Computed values

Calculations on GaAl3BP5 (R3m) with vdW-DF yield a calculated electronic band gap of 1.2 eV.